Calculated properties

PET-OMAD-S (machine-learned potential) run on AlInPAs (#25) finished: conventional cell volume = 192.4 Å³, number of formula units Z = 2
r2SCAN run on In3AuBa2 (#8) finished: unit cell volume = 373.6 Å³, number of formula units Z = 2, volume per atom = 31.13 Å³
r2SCAN+D3 run on ThSi2-type barium digermanide (#141) finished: cell volume V (12 atoms) = 331.7 Å³
EAM (force field) run on AlPt5 (#123) finished: volume of the conventional unit cell = 90.67 Å³, number of atoms in the cell = 6
PBE run on Rh13V4Y6 (#229) finished: volume of the unit cell = 822.9 Å³, number of atoms in the cell = 46, volume per atom = 17.89 Å³
PBEsol run on CaCu2O2 (I41/amd) finished: conventional cell volume = 257.6 Å³, number of formula units Z = 4, volume per atom = 12.88 Å³
r2SCAN run on NiLuSi2P (#65) finished: unit cell volume (Z = 4) = 306.6 Å³
HSE06 run on RbKSeS (P3m1) finished: unit cell volume (4 atoms) = 141.8 Å³, volume per atom = 35.46 Å³
r2SCAN+rVV10 run on Ca5P3 (#62) finished: cell volume V = 786.6 Å³, number of atoms in the cell = 32
r2SCAN+rVV10 run on K2PtI6 (potassium iodoplatinate) (#87) finished: unit cell volume (18 atoms) = 665.6 Å³
SevenNet-l3i5 (machine-learned potential) run on Y2BaS2 (#139) (remark: doubtful: it relaxed to a cell whose proportions differ from the given one's by over 8%) finished: conventional cell volume (10 atoms) = 276.8 Å³
r2SCAN run on Er4BaSi5O17 (#11) finished: unit-cell volume (54 atoms) = 707.9 Å³
r2SCAN run on ordered Sn0.25Si0.625Ge0.125 (#6) finished: conventional cell volume (8 atoms) = 190.0 Å³
PBEsol run on SiC (P63/mmc) finished: unit cell volume = 33.35 Å³, number of formula units Z = 2
SevenNet-l3i5 (machine-learned potential) run on SnZn6Sc6Si2 (#12) finished: cell volume = 528.4 Å³, number of formula units Z = 2, volume per atom = 17.61 Å³
PBE run on SiGeO4 (P21) finished: volume of the conventional unit cell (12 atoms) = 193.2 Å³, volume per atom = 16.10 Å³